## MnFe6Al5 [Cmmm]
DFT (PBEsol) results
unit-cell parameter a: 4.000 Å
unit-cell parameter b: 12.00 Å
length of lattice vector c: 5.651 Å
mass density: 6.429 g cm⁻³
mean nearest-neighbour (NN) spacing: 2.429 Å

## Ti5WCo4 [P4/mmm]
r2SCAN meta-GGA results
unit-cell parameter a: 3.029 Å
length of lattice vector c: 14.72 Å
mass density: 8.100 g cm⁻³
mean nearest-neighbour (NN) spacing: 2.581 Å
shortest interatomic distance d<sub>min</sub>: 2.539 Å